Computed values

formula & symmetry & functional & remark & result \\
\hline
HfNbCS$_{2}$ & P3m1 & optB86b-vdW & - & unit cell volume (5 atoms) 83.85 Å³; volume per atom 16.77 Å³ \\
Sn$_{2}$Ge$_{4}$Te$_{3}$S$_{3}$ & Pm & MACE-MPA-0 (machine-learned potential) & doubtful: it relaxed to a cell whose proportions differ from the given one's by over 8% & unit cell volume 335.1 Å³; number of formula units Z 1 \\
ordered KMgP$_{0.5}$As$_{0.5}$ & P4mm & mBEEF & - & unit cell volume 155.0 Å³; number of atoms in the cell 6 \\
ZnCdSn2O6 & R32 & DFT (PBEsol) & - & unit cell volume (hexagonal axes) 355.6 Å³; number of atoms in the cell 30; volume per atom 11.85 Å³ \\
La-Sn-Bi compound LaSnBi$_{2}$ & P4/mmm & r²SCAN+rVV10 & - & unit cell volume 118.8 Å³; number of atoms in the cell 4; volume per atom 29.71 Å³ \\
Ra$_{3}$TeF$_{4}$ & P4/mmm & r²SCANh & - & unit cell volume (8 atoms) 210.8 Å³ \\
AgHgAlTe3 & Cm & hybrid DFT (HSE06) & - & unit cell volume 388.2 Å³; number of atoms in the cell 12; volume per atom 32.35 Å³ \\
titanium iridium copper silicide (Ti$_{2}$Ir$_{3}$CuSi$_{4}$) & P-4m2 & DFT (PBEsol) & - & unit cell volume 145.5 Å³; number of formula units Z 1 \\
antifluorite rubidium(I) oxide & - & LAK & - & unit cell volume (Z = 4) 309.5 Å³ \\
potassium enneahydridorhenate & P-62m & revTPSS & - & unit cell volume 434.9 Å³; number of formula units Z 3 \\
SnPbZr2O6 & P4/mmm & MACE-MPA-0 (machine-learned potential) & - & unit cell volume 147.8 Å³; number of atoms in the cell 10 \\
magnesium zinc oxide (Mg$_{4}$Zn$_{3}$O$_{7}$) & R-3m & rigid-ion Morse (force field) & - & unit cell volume (hexagonal axes, 42 atoms) 391.4 Å³; volume per atom 9.320 Å³ \\